Computed values

According to r2SCAN, SrMgF₄ (Cmc2₁) has a K0 of 74 GPa. At the SevenNet-l3i5 (machine-learned potential) level, Zn₂In₃MnS₈ (R-3m) shows an E_form of -0.6 eV per atom. According to r2SCAN with the coupling to phonons, HoCoGe₃ (Cmmm) has an electronic heat capacity coefficient γel (r2SCAN functional) of 10.05 mJ/(mol K²). According to r2SCAN+U, HfVO₄ (P2/c) has a maximum magnetic moment on an individual atom of 0.78 μ_B, a Js of 0.00 T and a lowest energy among non-FM spin configurations, referenced to FM of -1 meV per magnetic atom. At the PET-MAD-S 1.6 (machine-learned potential) level, ZrSi₂C₃ (Pmm2) (remark: without LO-TO splitting) shows a top zone-centre optical mode of 836 cm-1. According to r2SCAN, ReRu₆Ga₅ (Cmmm) has a magnetization M of 0.0 μB/atom. According to r2SCAN, Ba₄Sb₆O₁₉ (I23) has a principal EFG component Vzz at the Ba site of -1.99 ×10²¹ V/m², an EFG asymmetry parameter η at the Ba site of 0.00, a magnitude of the Ba quadrupole coupling constant of 11.3 MHz, a max. NQR freq. (Ba) of 5.67 MHz, a principal EFG component Vzz at the Sb site of 4.65 ×10²¹ V/m² and an EFG asymmetry parameter η at the Sb site of 0.77. At the PBEsol+U level, scheelite-type KRuO₄ shows a frequency of the strongest IR mode of 875 cm-1, a maximum IR mode intensity of 805 km/mol, an IR intensity summed over all modes of 1670 km/mol and a maximum polar LO phonon wavenumber of 907 cm-1. At the r2SCAN level, Sr₂RhO₄ (I4₁/acd) shows an average on-site harmonic force constant for strontium of 112 N/m, an average on-site harmonic force constant for rhodium of 458 N/m and an average on-site harmonic force constant for oxygen of 148 N/m. According to HSE06, GaBiSe₄ (Cmmm) (remark: doubtful: it relaxed to a cell whose proportions differ from the given one's by over 8%) has a softest optical mode frequency at q = 0 (negative if unstable) of -58.45 cm-1. At the r2SCAN level, RbLi₂F₃ (Immm) shows a softest optical mode frequency at q = 0 (negative if unstable) of 110.5 cm-1, an average electronic part of the relative permittivity of 2.090 and an orientationally averaged refractive index in the long-wavelength limit of 1.446. At the r2SCAN+U level, Cs2NaCrO4 (P21) shows an E_VBM − E_VBM(opposite spin) of 2.40 eV and a conduction band edge splitting ΔEc between spin channels of 0.82 eV. At the r2SCAN level, quadruple perovskite NdCu₃Ru₄O₁₂ shows a mean atomic spin moment of copper including its induced spin density of 0.72 μ_B and a mean atomic spin moment of ruthenium including its induced spin density of 1.75 μ_B. According to r2SCAN, RbIF₄ (C2/c) has a distance to the convex hull of 26 meV atom⁻¹, a cohesive energy of 2.94 eV per atom, a calculated density of 4.01 g/cc and a formation energy per atom including spin-orbit coupling of -2.017 eV per atom. According to PBEsol, Cs2La2SSe3 (P3m1) has a Debye temperature from elastic wave velocities of 200.4 K. At the r2SCAN level, Zr₃O (P6₃22) shows a plasma energy ħω_p of 2.4 eV, a root-mean-square Fermi velocity of 0.22 ×10⁶ m/s, a total density of states at EF (spin up + spin down) of 0.88 per eV per atom, a total e–ph coupling constant of 0.75, a transport EPC parameter of 0.77 and a phonon energy ħω where cumulative λtr(ω) reaches λtr/2 of 18 meV.